PET-OMat-S (machine-learned potential) run on CdZn4S2Se3 (space group Imm2) finished: unit cell volume (20 atoms) = 467.1 Å³
r2SCAN run on Rb3HTe2O8 (space group C2/m, #12) finished: volume of the conventional unit cell = 528.4 Å³, number of formula units Z = 2
PET-OMat-S (machine-learned potential) run on Ga3NiRu2 (space group P4/mmm, #123) finished: unit-cell volume = 80.69 Å³, number of atoms in the cell = 6
HSE06 run on Cr4NbTi (space group F-43m, #216) finished: cell volume V (Z = 4) = 317.7 Å³
PBE run on Ca2F3Br (space group R3m, #160) finished: volume of the unit cell (hexagonal axes) = 334.0 Å³, number of atoms in the cell = 18, volume per atom = 18.56 Å³
PET-OMat-S (machine-learned potential) run on NiMnPdFe (space group C2/m, #12) finished: conventional cell volume = 197.9 Å³, number of atoms in the cell = 16
PBEsol run on Al3P2Sb (space group I-4m2) finished: cell volume V = 277.4 Å³, number of formula units Z = 2
PBE run on Na2La2O3Se (space group Imm2) finished: cell volume V (Z = 2) = 353.0 Å³, volume per atom = 22.07 Å³